First-principles data

Calculations on TaWB (Cmcm) with DFT (r2SCAN) yield an interband ε2 (3 eV) of 18 and an interband ε2 (5 eV) of 16.
With DFT (r2SCAN), we obtain for La2Pd4InAl3 (P-4m2) an interband ε2 (0.5 eV) of 93, an interband ε2 (0.75 eV) of 58, an interband ε2 (1 eV) of 37, an interband ε2 (1.25 eV) of 26, an interband ε2 (1.5 eV) of 18 and an interband ε2 (2 eV) of 11.